Calculated properties

Task: estimate the PBE+U result for VHfF7 (vanadium hafnium fluoride) in P2_1 (remark: another spin order may be lower).
Answer: magnetic moment per formula unit 2.00 μB

Task: estimate the HISS result for intermetallic Sc5Co4Ni in P4/mmm.
Answer: magnetic moment per formula unit 1.68 μB

Q: What does r2SCAN meta-GGA give for Nb2N3 (niobium nitride) in Pnma?
A: The magnetic moment per formula unit is 0.00 μB.

Q: What does r2SCAN meta-GGA give for CuGeP2 in Pmc2_1?
A: The magnetic moment per formula unit is 0.00 μB.

Task: estimate the DFT (PBE) result for intermetallic TiFeCoGa in F-43m.
Answer: magnetic moment per formula unit 0.00 μB

Q: What does r2SCAN meta-GGA give for PuNaCO5 in P6_3/mmc (remark: other calculations of this phase find no net moment)?
A: The magnetic moment per formula unit is 3.00 μB.

Q: What does r2SCAN meta-GGA give for Sr2Pd10H (strontium palladium hydride) in Cmm2?
A: The magnetic moment per formula unit is 0.00 μB.

Q: What does r2SCAN meta-GGA give for OsNbO4 (osmium niobium oxide) in I4_1md?
A: The magnetic moment per formula unit is 0.00 μB.

Q: What does DFT (PBE) give for L12 PtFe3?
A: The magnetic moment per formula unit is 8.74 μB.

Task: estimate the r2SCAN meta-GGA result for RbNiH (rubidium nickel hydride) in Cmcm.
Answer: magnetic moment per formula unit 0.11 μB

Task: estimate the r2SCAN meta-GGA result for Li2HgB2 in R-3m.
Answer: magnetic moment per formula unit 0.00 μB

Task: estimate the r2SCAN+U result for InCrWO6 (indium chromium tungsten oxide) in P-31c.
Answer: magnetic moment per formula unit 0.00 μB

Task: estimate the PBEsol+SOC result for PtPdNi4 in F-43m.
Answer: magnetic moment per formula unit 2.94 μB

Q: What does HSE06 hybrid DFT give for ScBeB3O7 in C222_1?
A: The magnetic moment per formula unit is 0.00 μB.

Q: What does r2SCAN meta-GGA give for Ce4Ge5Si2 in P2/m?
A: The magnetic moment per formula unit is 0.00 μB.

Q: What does r2SCAN meta-GGA give for Ba3O2 in I41md?
A: The magnetic moment per formula unit is 0.00 μB.

Q: What does r2SCAN meta-GGA give for K3AlO3 (potassium aluminum oxide) in C2/m?
A: The magnetic moment per formula unit is 0.00 μB.

Task: estimate the r2SCAN meta-GGA result for KTcO3 in Pm-3m.
Answer: magnetic moment per formula unit 0.00 μB

Task: estimate the r2SCAN meta-GGA result for Ba2NiOsO6 (barium nickel osmium oxide) in Fm-3m.
Answer: magnetic moment per formula unit 4.0 μB

Task: estimate the r2SCAN meta-GGA result for FeBSi in C2/m (remark: other calculations of this phase find no net moment).
Answer: magnetic moment per formula unit 0.68 μB

Task: estimate the DFT-LDA result for Fe6Ga2C (iron gallium carbide) in P4/mmm.
Answer: magnetic moment per formula unit 10.14 μB

Q: What does r2SCAN meta-GGA give for intermetallic U2Re2Os in Cmcm?
A: The magnetic moment per formula unit is 0.09 μB.

Q: What does r2SCAN meta-GGA give for Ti13Sn8N7 (titanium tin nitride) in R-3m?
A: The magnetic moment per formula unit is 0.00 μB.

Q: What does r2SCAN+rVV10 give for alpha-CsReO4 in I41/amd?
A: The magnetic moment per formula unit is 0.00 μB.

Q: What does r2SCAN meta-GGA give for CsPd2O3 (cesium palladium oxide) in R-3m?
A: The magnetic moment per formula unit is 0.00 μB.

Task: estimate the HSE06 hybrid DFT result for Er2Si2O7 in C2/m (remark: 4f moments left out).
Answer: magnetic moment per formula unit 0.00 μB

Q: What does revPBE give for Ni2Mo3O8 (nickel molybdenum oxide) in P6_3mc (remark: in its own antiferromagnetic order)?
A: The magnetic moment per formula unit is 0.00 μB.

Q: What does r2SCAN meta-GGA give for NaCl-type ZrAs?
A: The magnetic moment per formula unit is 0.00 μB.

Q: What does r2SCAN meta-GGA give for Mn2NbS4 (manganese niobium sulfide) in C2/m (remark: doubtful: it relaxed to a cell whose proportions differ from the given one's by over 8%; another spin order may be lower)?
A: The magnetic moment per formula unit is 9.18 μB.

Q: What does r2SCAN+rVV10 give for AcSc15Te16 (actinium scandium telluride) in P-3m1?
A: The magnetic moment per formula unit is 0.00 μB.

Q: What does r2SCAN+U give for MgMn2Cl6 (magnesium manganese chloride) in Pnnm?
A: The magnetic moment per formula unit is 0.00 μB.

Task: estimate the r2SCAN meta-GGA result for intermetallic Pd2AuCd in P4/mmm.
Answer: magnetic moment per formula unit 0.00 μB